{"compound": "HfMoSi", "space_group": "Pnma, orthorhombic", "method": "Ziman's formula (on r²SCAN's electron-phonon coupling, with PBEsol's spin-orbit correction)", "rise of the phonon-limited resistivity with temperature at 300 K in r2SCAN, with any correction for spin-orbit coupling [% per K]": 0.380}
{"compound": "Sc2SbS", "space_group": "Pnma, orthorhombic", "method": "Ziman's formula (on r²SCAN's electron-phonon coupling, with PBEsol's spin-orbit correction)", "rise of the phonon-limited resistivity with temperature at 300 K in r2SCAN, with any correction for spin-orbit coupling [% per K]": 0.382}